| crystal | symmetry | method | remark | result |
|---|---|---|---|---|
| Li6Nb2O7 | P-1 | r²SCAN+rVV10 | - | unit cell volume (Z = 1) 146.0 Å³ |
| MgY2Rh | P4/mmm | OFR2 | - | volume of the conventional unit cell 93.52 Å³; number of formula units Z 1 |
| NbZn2 | P63/mmc, hexagonal | r2SCAN | - | volume of the conventional unit cell 177.1 Å³; number of atoms in the cell 12 |
| Cd3SiO | Imma, orthorhombic | PBEsol | - | conventional cell volume 368.3 Å³; number of atoms in the cell 20; volume per atom 18.42 Å³ |
| hexagonal close-packed La | - | PET-OMat-S (machine-learned potential) | - | unit cell volume 75.29 Å³; number of atoms in the cell 2 |
| W3Ag | P2/m | PET-OMat-S (machine-learned potential) | - | unit cell volume 65.70 Å³; number of atoms in the cell 4 |
| ScAgS2 | R3m, rhombohedral | PBEsol | - | unit cell volume (hexagonal axes, Z = 3) 240.7 Å³ |
| BeBCN3 | P1, triclinic | r2SCAN | - | cell volume V (Z = 1) 55.98 Å³ |
| Ag2InCl5 | Cmcm | SevenNet-0 (machine-learned potential) | - | volume of the conventional unit cell (32 atoms) 924.6 Å³; volume per atom 28.89 Å³ |
| SrPbI | P4/nmm, tetragonal | r²SCAN+rVV10 | - | conventional cell volume (Z = 2) 211.5 Å³ |
| BaSrHf2O6 | Cmmm, orthorhombic | r2SCAN | - | cell volume 284.4 Å³; number of atoms in the cell 20 |
| CaSi2 | I4/mmm, tetragonal | PBEsol | - | unit-cell volume 132.7 Å³; number of formula units Z 2 |
| Ti4CoNi | Cmmm, orthorhombic | HSE06 | doubtful: a missing or small moment may come from starting with too little spin, or none | unit-cell volume (12 atoms) 170.0 Å³; volume per atom 14.17 Å³ |
| VBO4 | I-4, tetragonal | r²SCAN+U | - | volume of the conventional unit cell 167.3 Å³; number of atoms in the cell 12 |
| AuGa8 | I4/mmm | PBEsol | - | unit cell volume 313.4 Å³; number of atoms in the cell 18 |
| ZrHf2S2Se4 | P3m1, trigonal | rVV10 | - | unit cell volume (Z = 1) 223.6 Å³ |
| CsTbCdSe3 | Cmcm | r²SCAN+D3 | - | unit cell volume (Z = 4) 749.8 Å³ |
| Mg3HgSe2Te2 | P3m1, trigonal | r2SCAN | - | conventional cell volume 243.5 Å³; number of formula units Z 1 |
| Cr2Cu5Ni | I4/mmm, tetragonal | PET-OMat-S (machine-learned potential) | - | cell volume (16 atoms) 199.3 Å³; volume per atom 12.46 Å³ |
| CdBe3STe3 | R3m, rhombohedral | r2SCAN | - | unit cell volume (hexagonal axes, 24 atoms) 557.8 Å³; volume per atom 23.24 Å³ |
| KO3Cl | Pnma, orthorhombic | LDA | - | unit cell volume 311.6 Å³; number of atoms in the cell 20; volume per atom 15.58 Å³ |
| ordered W0.5Mo0.5Se2 | P21/m, monoclinic | SevenNet-l3i5+D3(BJ) (machine-learned potential) | - | cell volume (12 atoms) 246.1 Å³ |
| Sn2PtS6 | P-3m1, trigonal | PET-OMat-S+D3(BJ) (machine-learned potential) | - | cell volume V 186.0 Å³; number of formula units Z 1 |
| In2TeS | Fmmm, orthorhombic | LDA | - | unit-cell volume 861.5 Å³; number of formula units Z 8 |